Compound; Symmetry; Theory; Result
monoclinic Be1 Hg9 Mg2 S6 Te6; Cm; r2SCAN meta-GGA; "conventional cell volume 1395 Å³; number of formula units Z 2"
tetragonal Cu2 La1 Pt2; P4/mmm; r2SCAN meta-GGA; unit cell volume (Z = 1) 92.90 Å³
hexagonal Li7 Mg1; P-6m2; r2SCAN meta-GGA; unit cell volume (8 atoms) 166.0 Å³
L12 Pd3Sn; Pm-3m; rev-vdW-DF2; "unit cell volume 66.50 Å³; number of atoms in the cell 4"